Simulation summary

Ba/Ge(111) by r²SCAN => interfacial energy -1.54 J/m2
Tm/ZnSe(001) by r²SCAN => interfacial energy -2.98 J/m2
Zr2Ni/AlGaN2(10-10) by r²SCAN => interfacial energy -1.07 J/m2
LaCu2/3C-SiC(001) by r²SCAN => interfacial energy 1.38 J/m2
Ti on H-terminated diamond(110) by r²SCAN => interfacial energy 1.27 J/m2
Sr/Ge(111) by r²SCAN => interfacial energy -2.24 J/m2
ScSe/SiGe(110) by r²SCAN => interfacial energy 0.45 J/m2
TiCr2/c-BN(001) by r²SCAN => interfacial energy 3.34 J/m2
Hf2Pd on AlGaN2(10-10) by r²SCAN => interfacial energy -0.31 J/m2
Ti3Pt5/H-terminated diamond(110) by r²SCAN => interfacial energy 1.02 J/m2
HfGe2 on InGaAs2(110) by r²SCAN => interfacial energy 0.669 J/m2
Ni2Ge/BAs(001) by r²SCAN => interfacial energy 0.91 J/m2
TiAl/ZnTe(110) by r²SCAN => interfacial energy 0.850 J/m2
PtSb/BAs(001) by r²SCAN => interfacial energy 0.48 J/m2
TiB2/c-BN(001) by r²SCAN => interfacial energy 3.44 J/m2
Ti3SiC2 on Ga2AsP(110) by r²SCAN => interfacial energy -0.76 J/m2